Simulation summary

crystal	space group	method	result
Mg3NiRh2In3	P-62m	r2SCAN	hull distance 75 meV/atom; energy of cohesion 3.44 eV/atom; D(E_F) 0.41 per eV per atom; bare Sommerfeld coefficient 8.73 mJ/(mol K²); density ρ 7.24 g/cm³
YTaC2	R-3m	r2SCAN+rVV10, harmonic	first phonon band gap edge ratio from r2SCAN (upper/lower, 1 when there is no gap) 1.25; r2SCAN zero-point vibrational energy 65.0 meV/atom; lattice vibrational entropy (r2SCAN, T = 298 K) 80.4 J/(mol K)
La2MnZnC	P4/mmm	r2SCAN	hull distance 23 meV/atom; energy of cohesion 4.29 eV/atom; D(E_F) 0.73 per eV per atom; bare Sommerfeld coefficient 8.60 mJ/(mol K²); density ρ 6.10 g/cm³
NiIn2	Fm-3m	r2SCAN	hull distance 11 meV/atom; energy of cohesion 3.34 eV/atom; D(E_F) 0.43 per eV per atom; bare Sommerfeld coefficient 3.03 mJ/(mol K²); density ρ 8.18 g/cm³
AgZn2Ga8	C2/m	r2SCAN	hull distance 109 meV/atom; energy of cohesion 2.50 eV/atom; D(E_F) 0.27 per eV per atom; bare Sommerfeld coefficient 7.0 mJ/(mol K²); density ρ 6.46 g/cm³
Y3MgN	Pm-3m	r2SCAN	hull distance 2 meV/atom; energy of cohesion 4.60 eV/atom; D(E_F) 0.78 per eV per atom; bare Sommerfeld coefficient 9.25 mJ/(mol K²); density ρ 4.36 g/cm³
ordered HfGe0.5Si0.5	Amm2	r2SCAN	hull distance 27 meV/atom; energy of cohesion 6.07 eV/atom; D(E_F) 0.22 per eV per atom; bare Sommerfeld coefficient 1.02 mJ/(mol K²); density ρ 10.9 g/cm³; heat of formation with spin-orbit effects included -0.754 eV/atom
IrO2F	Cc	r2SCAN	hull distance 54 meV/atom; energy of cohesion 4.44 eV/atom; D(E_F) 0.14 per eV per atom; bare Sommerfeld coefficient 1.36 mJ/(mol K²); density ρ 8.79 g/cm³; heat of formation with spin-orbit effects included -1.043 eV/atom
V4MnRu3	P4/mmm	r2SCAN	hull distance 53 meV/atom; energy of cohesion 5.39 eV/atom; D(E_F) 0.88 per eV per atom; bare Sommerfeld coefficient 16.48 mJ/(mol K²); density ρ 8.75 g/cm³
CrV2S6	C2/m	PBEsol+DMFT	electronic specific-heat coefficient γ 15.732 mJ/(mol K²)
HfNbSnC	P63mc	r2SCAN	hull distance 18 meV/atom; energy of cohesion 6.56 eV/atom; D(E_F) 0.57 per eV per atom; bare Sommerfeld coefficient 5.32 mJ/(mol K²); density ρ 10.14 g/cm³; heat of formation with spin-orbit effects included -0.649 eV/atom
Y2Pd5Ga4	Fmmm	r2SCAN	hull distance 100 meV/atom; energy of cohesion 4.40 eV/atom; D(E_F) 0.54 per eV per atom; bare Sommerfeld coefficient 14.1 mJ/(mol K²); density ρ 8.12 g/cm³
In4GeSb2Te	I-42m	r2SCAN+rVV10	vibrational contribution to the entropy at 50 K 68.0 J/(mol K); vibrational contribution to the entropy at 100 K 154.4 J/(mol K); vibrational contribution to the entropy at 200 K 272.8 J/(mol K); vibrational contribution to the entropy at 298 K 348.0 J/(mol K); vibrational contribution to the entropy at 600 K 484.8 J/(mol K); vibrational contribution to the entropy at 1000 K 586.4 J/(mol K)
BaSr2Ag6	P6/mmm	r2SCAN	hull distance 16 meV/atom; energy of cohesion 2.81 eV/atom; D(E_F) 0.36 per eV per atom; bare Sommerfeld coefficient 7.65 mJ/(mol K²); density ρ 6.40 g/cm³
Ti5ZnGa2	I4/mmm	PBEsol+DMFT	electronic specific-heat coefficient γ 25.160 mJ/(mol K²)
CdTi2C	R-3m	PBEsol+DMFT	electronic specific-heat coefficient γ 5.684 mJ/(mol K²)